Simulation summary

1. In6P3BiSb2 (P3m1, No. 156): MS2 (remark: doubtful: it includes the strain energy of another functional's geometry) E_form -0.08 eV atom⁻¹
2. lanthanum copper oxyselenide (LaCuOSe) (P4/nmm, No. 129): BLYP E_form -2.06 eV atom⁻¹